compound, symmetry, method, result
K2TeAt4, I4/mmm, r2SCAN+rVV10, electric field gradient Vzz at At 112 ×10²¹ V/m²; astatine electric field gradient (EFG) asymmetry parameter 0.20
monoclinic CsAgPuSeS2, "P21/m, monoclinic", r2SCAN+rVV10, electric field gradient Vzz at Se -12.6 ×10²¹ V/m²; selenium electric field gradient (EFG) asymmetry parameter 0.38
tetragonal BaRh2GaAs, "I4mm, tetragonal", r²SCAN, electric field gradient Vzz at Ba -12.6 ×10²¹ V/m²; barium electric field gradient (EFG) asymmetry parameter 0.00; modulus of the barium nuclear quadrupole coupling e²Qq/h 71.9 MHz; Ba NQR frequency ν_NQR (highest line) 35.9 MHz; electric field gradient Vzz at Rh -0.70 ×10²¹ V/m²; rhodium electric field gradient (EFG) asymmetry parameter 0.73
tetragonal Ca2Ag3Al4Sn, "P-4m2, tetragonal", r²SCAN, electric field gradient Vzz at Ca 1.76 ×10²¹ V/m²; calcium electric field gradient (EFG) asymmetry parameter 0.32; modulus of the calcium nuclear quadrupole coupling e²Qq/h 1.74 MHz; Ca NQR frequency ν_NQR (highest line) 0.369 MHz; electric field gradient Vzz at Sn -7.01 ×10²¹ V/m²; tin electric field gradient (EFG) asymmetry parameter 0.00
cubic Sr2YBiO6, "Fm-3m, cubic", r²SCAN, electric field gradient Vzz at Sr 0.00 ×10²¹ V/m²; electric field gradient Vzz at Y 0.00 ×10²¹ V/m²; electric field gradient Vzz at Bi 0.00 ×10²¹ V/m²; electric field gradient Vzz at O 6.16 ×10²¹ V/m²; oxygen electric field gradient (EFG) asymmetry parameter 0.00; modulus of the oxygen nuclear quadrupole coupling e²Qq/h 3.81 MHz
orthorhombic HoSeF, "Pnma, orthorhombic", r²SCAN, electric field gradient Vzz at Se 1.78 ×10²¹ V/m²; selenium electric field gradient (EFG) asymmetry parameter 0.76; electric field gradient Vzz at F -2.07 ×10²¹ V/m²; fluorine electric field gradient (EFG) asymmetry parameter 0.06
Cs3Re2NCl10, I4/mmm, r2SCAN+rVV10, electric field gradient Vzz at Re -20.4 ×10²¹ V/m²; rhenium electric field gradient (EFG) asymmetry parameter 0.00; modulus of the rhenium nuclear quadrupole coupling e²Qq/h 955 MHz; Re NQR frequency ν_NQR (highest line) 286 MHz; electric field gradient Vzz at N -5.30 ×10²¹ V/m²; nitrogen electric field gradient (EFG) asymmetry parameter 0.00
monoclinic C12H2AgCl2N4, "P2/c, monoclinic", r2SCAN+rVV10, electric field gradient Vzz at Cl 35.9 ×10²¹ V/m²; chlorine electric field gradient (EFG) asymmetry parameter 0.13; modulus of the chlorine nuclear quadrupole coupling e²Qq/h 71.0 MHz; Cl NQR frequency ν_NQR (highest line) 35.6 MHz
AgGaSnTe4, I-4, r2SCAN+rVV10, electric field gradient Vzz at Ag 0.25 ×10²¹ V/m²; silver electric field gradient (EFG) asymmetry parameter 0.00; electric field gradient Vzz at Ga 1.62 ×10²¹ V/m²; gallium electric field gradient (EFG) asymmetry parameter 0.00; modulus of the gallium nuclear quadrupole coupling e²Qq/h 6.71 MHz; Ga NQR frequency ν_NQR (highest line) 3.36 MHz
orthorhombic CsInO, "Cmce, orthorhombic", r2SCAN+rVV10, electric field gradient Vzz at Cs 7.16 ×10²¹ V/m²; cesium electric field gradient (EFG) asymmetry parameter 0.78; modulus of the cesium nuclear quadrupole coupling e²Qq/h 0.594 MHz; Cs NQR frequency ν_NQR (highest line) 0.119 MHz; electric field gradient Vzz at In -13.0 ×10²¹ V/m²; indium electric field gradient (EFG) asymmetry parameter 0.55
monoclinic La2CuFeO6, "C2/m, monoclinic", r2SCAN+U, electric field gradient Vzz at La -9.20 ×10²¹ V/m²; lanthanum electric field gradient (EFG) asymmetry parameter 0.74; modulus of the lanthanum nuclear quadrupole coupling e²Qq/h 45.8 MHz; La NQR frequency ν_NQR (highest line) 9.24 MHz; electric field gradient Vzz at Cu 0.66 ×10²¹ V/m²; copper electric field gradient (EFG) asymmetry parameter 0.25
orthorhombic Rb2AgVSe4, "Fddd, orthorhombic", r2SCAN+rVV10, electric field gradient Vzz at Rb 1.39 ×10²¹ V/m²; rubidium electric field gradient (EFG) asymmetry parameter 0.15; modulus of the rubidium nuclear quadrupole coupling e²Qq/h 4.49 MHz; Rb NQR frequency ν_NQR (highest line) 2.25 MHz; electric field gradient Vzz at Ag -4.60 ×10²¹ V/m²; silver electric field gradient (EFG) asymmetry parameter 0.23
rhombohedral TlSbTeSe, "R3m, rhombohedral", r2SCAN+rVV10, electric field gradient Vzz at Tl -5.76 ×10²¹ V/m²; thallium electric field gradient (EFG) asymmetry parameter 0.00; electric field gradient Vzz at Sb -1.01 ×10²¹ V/m²; antimony electric field gradient (EFG) asymmetry parameter 0.00; modulus of the antimony nuclear quadrupole coupling e²Qq/h 13.2 MHz; Sb NQR frequency ν_NQR (highest line) 3.97 MHz
ScFeNiSi2, I-4m2, r²SCAN, electric field gradient Vzz at Sc -1.21 ×10²¹ V/m²; scandium electric field gradient (EFG) asymmetry parameter 0.01; modulus of the scandium nuclear quadrupole coupling e²Qq/h 6.45 MHz; Sc NQR frequency ν_NQR (highest line) 1.38 MHz; electric field gradient Vzz at Fe 1.95 ×10²¹ V/m²; iron electric field gradient (EFG) asymmetry parameter 0.48
tetragonal Ca2PtAu3Ge4, "P-4m2, tetragonal", r²SCAN, electric field gradient Vzz at Ca 0.48 ×10²¹ V/m²; calcium electric field gradient (EFG) asymmetry parameter 0.71; modulus of the calcium nuclear quadrupole coupling e²Qq/h 0.478 MHz; Ca NQR frequency ν_NQR (highest line) 0.097 MHz
tetragonal CaAg4Ga2, "P42/mnm, tetragonal", r²SCAN, electric field gradient Vzz at Ga 3.82 ×10²¹ V/m²; gallium electric field gradient (EFG) asymmetry parameter 0.64; modulus of the gallium nuclear quadrupole coupling e²Qq/h 15.8 MHz; Ga NQR frequency ν_NQR (highest line) 8.42 MHz
monoclinic RbRa4O5, "C2/m, monoclinic", r²SCAN, electric field gradient Vzz at Rb 2.26 ×10²¹ V/m²; rubidium electric field gradient (EFG) asymmetry parameter 0.09; modulus of the rubidium nuclear quadrupole coupling e²Qq/h 7.29 MHz; Rb NQR frequency ν_NQR (highest line) 3.65 MHz
Ba2Ti2Fe2As4O, I4/mmm, r²SCAN, electric field gradient Vzz at Ba -4.45 ×10²¹ V/m²; barium electric field gradient (EFG) asymmetry parameter 0.39; modulus of the barium nuclear quadrupole coupling e²Qq/h 25.4 MHz; Ba NQR frequency ν_NQR (highest line) 13.0 MHz; electric field gradient Vzz at Ti 7.61 ×10²¹ V/m²; titanium electric field gradient (EFG) asymmetry parameter 0.16
tetragonal Nb2RhPd, "P4/mmm, tetragonal", r²SCAN, electric field gradient Vzz at Nb -1.27 ×10²¹ V/m²; niobium electric field gradient (EFG) asymmetry parameter 0.00; modulus of the niobium nuclear quadrupole coupling e²Qq/h 9.82 MHz; Nb NQR frequency ν_NQR (highest line) 1.64 MHz; electric field gradient Vzz at Rh 2.96 ×10²¹ V/m²; rhodium electric field gradient (EFG) asymmetry parameter 0.00
Ca8Rh3Ag2, Cmmm, r²SCAN, electric field gradient Vzz at Ag -2.41 ×10²¹ V/m²; silver electric field gradient (EFG) asymmetry parameter 0.00
orthorhombic Au2GaAl6, "Immm, orthorhombic", r²SCAN, electric field gradient Vzz at Ga 2.08 ×10²¹ V/m²; gallium electric field gradient (EFG) asymmetry parameter 0.00; modulus of the gallium nuclear quadrupole coupling e²Qq/h 8.61 MHz; Ga NQR frequency ν_NQR (highest line) 4.31 MHz
trigonal Ru2Rh2Pt, "P-3m1, trigonal", r²SCAN, electric field gradient Vzz at Ru -0.43 ×10²¹ V/m²; ruthenium electric field gradient (EFG) asymmetry parameter 0.00; modulus of the ruthenium nuclear quadrupole coupling e²Qq/h 4.74 MHz; Ru NQR frequency ν_NQR (highest line) 1.42 MHz; electric field gradient Vzz at Rh 2.42 ×10²¹ V/m²; rhodium electric field gradient (EFG) asymmetry parameter 0.00
tetragonal La2AgBi, "P4/mmm, tetragonal", r2SCAN+rVV10, electric field gradient Vzz at Bi -19.4 ×10²¹ V/m²; bismuth electric field gradient (EFG) asymmetry parameter 0.00; modulus of the bismuth nuclear quadrupole coupling e²Qq/h 198 MHz; Bi NQR frequency ν_NQR (highest line) 33.0 MHz
orthorhombic Ba2Pd2Sn, "Fdd2, orthorhombic", r²SCAN, electric field gradient Vzz at Ba -11.2 ×10²¹ V/m²; barium electric field gradient (EFG) asymmetry parameter 0.50; modulus of the barium nuclear quadrupole coupling e²Qq/h 63.7 MHz; Ba NQR frequency ν_NQR (highest line) 33.2 MHz; electric field gradient Vzz at Pd -12.8 ×10²¹ V/m²; palladium electric field gradient (EFG) asymmetry parameter 0.62